Simulation summary

formula; symmetry; theory; result
hcp Li; No. 194; MEAM (force field); "volume of the conventional unit cell 42.51 Å³; number of atoms in the cell 2; volume per atom 21.25 Å³"
TaIr3Si2 (tantalum iridium silicide); No. 123; PBEsol; "unit cell volume 82.77 Å³; number of atoms in the cell 6; volume per atom 13.79 Å³"
GeSi2N4; No. 74; PBEsol; unit cell volume (28 atoms) 247.5 Å³
Zr-Co-Zn compound Zr5CoZn4; No. 123; r²SCAN; "cell volume (Z = 1) 180.0 Å³; volume per atom 18.00 Å³"
W2TiC2Si; No. 38; MACE-MPA-0 (machine-learned potential); "volume of the unit cell 148.7 Å³; number of formula units Z 2"
WMoS2Se2; No. 187; optB88-vdW; "cell volume 118.3 Å³; number of formula units Z 1; volume per atom 19.72 Å³"
MnNi3N (manganese nickel nitride); No. 123; PBEsol; "volume of the unit cell 50.89 Å³; number of atoms in the cell 5"
CaLaAl3O7 (calcium lanthanum aluminum oxide); No. 4; HSE06; "unit-cell volume 314.2 Å³; number of atoms in the cell 24"